First-principles data

GGA-PBEsol gives MgCd₃S₄ in P-43m (carriers: holes, per-atom: 0.1) a superconducting temperature with 0.1 holes per atom of 0.0 K, a superconducting temperature by anisotropic theory with 0.1 holes per atom of 0.0 K, an electron-phonon coupling λ with 0.1 holes per atom of 0.21 and a logarithmic mean energy of the phonons that couple with 0.1 holes per atom of 10.0 meV.